At the DFT (r2SCAN) level, HfRh2Ir (P4/mmm) shows a mean Bader effective charge QB of Hf of 1.83 e, a mean Bader effective charge QB of Rh of -0.49 e and a mean Bader effective charge QB of Ir of -0.86 e. At the PBEsol+DMFT at 600 K with a fixed double counting, paramagnetic level, NiNb8Si2Te8 (I222) (double counting: fixed, bands: pbesol, kelvin: 600) shows a charge gap of the paramagnetic DMFT solution of 0.0 eV, a largest PM-state long-lived site magnetic moment along one axis calculated with DMFT of 0.17 μB and a max. local √⟨m_z²⟩ (DMFT) of 1.72 μB. According to DFT (r2SCAN), Ti5Co4Au (P4/mmm) has an unscreened free-carrier plasma energy ħω_p of 3.67 eV, a lowest unscreened intraband plasma energy over electric-field directions of 2.81 eV, a position of the lowest plasmon resonance of 14.88 eV, a solar absorptance of an opaque sample of 46 %, a visible transmittance T_vis at a film thickness of 10 nm of 25 % and a hyperbolic bandwidth of 0.00 eV. According to r2SCAN with HSE06's shift, Si18.4Nb9.5Zr2.2Ti1.6O68.3 glass (remark: a learned potential made the glass) has a calculated optical band gap Eg from the Tauc plot of 4.638 eV and a refractive index at 633 nm of 1.755. At the DFT (r2SCAN) level, La2Rh3CuGe4 (P-4m2) shows a copper 3d occupation number per atom of 9.7, an occupied Cu 3d band center relative to the Fermi level of -3.32 eV, a germanium 4s occupation number per atom of 1.4, an occupied Ge 4s band center relative to the Fermi level of -8.99 eV, a germanium 4p occupation number per atom of 2.8 and an occupied Ge 4p band center relative to the Fermi level of -3.22 eV. At the hybrid DFT (HSE06) level, the Mo_Er defect in ErMoO4F (P2_1/c) (remark: 4f levels left out) shows a (+3/+2) triple donor level above the valence band of 1.34 eV, a (+3/+2) triple donor level below the conduction band of 3.90 eV, a (+2/+1) double donor level above the valence band of 2.36 eV, a (+2/+1) double donor level below the conduction band of 2.87 eV, a (+1/0) donor level above the valence band of 2.87 eV and a donor ionization energy (+1/0) of 2.37 eV. According to PET-OMat-S+D3(BJ) (machine-learned potential), Cu2CdSiTe4 (Ama2) has an isotropic aggregate VS of 1.825 km/s and a Debye temperature ΘD from the average sound velocity of 202.2 K. According to DFT (r2SCAN), MgZrAu6 (C2/m) has a volume per atom of 18 Å^3/atom. According to DFT (r2SCAN), Zr4Zn2S (C2/m) has a shear modulus G of 48.5 GPa, a modulus of elasticity of 128 GPa, a ν of 0.32, a mass density of 6.45 g/cm³, a bulk modulus B of 115 GPa and a universal anisotropy factor AU of 2.1. According to DD-r2SCANH with spin-orbit coupling, Mg7Cd5O12 (P-3m1) has a calculated band gap Eg of 2.6 eV. At the DFT (r2SCAN) level, V4GeSiC2 (P-6m2) shows a calculated band gap Eg of 0.0 eV. At the DFT (r2SCAN) level, PrScSi (I4/mmm) shows a K0 of 70 GPa. At the DFT (r2SCAN) level, monoclinic Cu2GeS3 (Cc) (ε = +1.6% along [001], all other strain components zero) shows a strain energy of 1.906 meV/atom and a uniaxial stress (tension positive) of 2.062 GPa. According to r2SCAN+U, with PBEsol+U's ε∞, FeTi2SbO8 (C2/m) has a frequency of the highest optical mode at the Γ point (LO–TO splitting included) of 797 cm⁻¹. According to r2SCAN+U, Ba3CoRu2O9 (Cmcm) has a volume per atom of 14 Å^3/atom. According to r2SCAN with hybrid band edges, the interface between amorphous Ga0.9Zr0.1O1.55 and 4H-SiC (remark: a learned potential made the glass; this method failed a lab check: barrier for electrons) has a conduction-edge offset (barrier for electrons) of -0.711 eV.